Calculations on tetragonal CuNb₂Ge (P4/mmm, #123) with DFT (PBEsol) yield an elastic constant C13 of 152.5 GPa, an elastic constant C33 of 239.9 GPa, an elastic constant C44 of 110.5 GPa and a Poisson's ratio (Hill average) of 0.368.
With SOGGA, we obtain for TiPdAu (I4mm) an elastic constant C13 of 143.6 GPa, an elastic constant C33 of 320.5 GPa, an elastic constant C44 of 85.49 GPa and a Poisson's ratio (Hill average) of 0.371.
With HISS, we obtain for rhombohedral YNaSSe (R3m, #160) an elastic constant C13 of 22.31 GPa, an elastic constant C33 of 65.87 GPa, an elastic constant C44 of 23.86 GPa, a Poisson's ratio (Hill average) of 0.230, a longitudinal speed of sound in a polycrystal of 4.719 km/s and a transverse speed of sound in a polycrystal of 2.793 km/s.
With DFT (PBEsol), we obtain for tetragonal Ni₂ZrCd (P4/mmm, #123) an elastic constant C13 of 97.05 GPa, an elastic constant C33 of 177.2 GPa, an elastic constant C44 of 50.27 GPa, a Drude plasma energy (mean over directions) of 4.800 eV, a Drude plasma energy (in the basal plane) of 4.817 eV and a Drude plasma energy (along c) of 4.766 eV.